Calculations on the (0001) surface of V2Cd2C (P-3m1) (slab: large) with the study of adsorption in HSE06+D4 (starting from r²SCAN's structures) yield an energy of adsorption of oxygen from D4-corrected HSE06 of 1.68 eV.